Computed values

* Ba2CaGe2N2 (space group #11): r²SCAN electrical resistivity due to phonon scattering at 300 K along the least resistive direction 17.94 uOhm cm